DFT results

According to DFT-PBEsol, AlCo4Fe2Si (R-3m) has a current-weighted carrier mean free path ℓ (300 K) of 20 nm and a current spin polarization (majority spin positive) of 79 %.